Calculated properties

r²SCAN, harmonic gives RbCdP [P6_3/mmc, No. 194] a ratio of the lowest phonon gap's upper edge to its lower by r2SCAN (1 if there is no gap) of 1.75, a zero-point energy by r2SCAN of 24.0 meV per atom and a vibrational entropy at 298 K by r2SCAN of 128.4 J/(mol K).